According to r2SCAN+rVV10, RbK2AsCl6 (R3) has a CBM effective mass of 2.20 m0. According to r2SCAN+rVV10, Li2YScTe4 (P2/m) has a CBM effective mass of 0.55 m0.